O4Sn2Th (I4/mmm), indium on the tin site (In_Sn) by r²SCAN+rVV10 -> spectral width of the emission at room temperature 0.38 eV, Huang–Rhys parameter S of the defect center 10.2